Reported measurements

- Hf2InC (MAX phase, P63/mmc, Z = 2): volume of the conventional unit cell (experimental) 138.9 Å³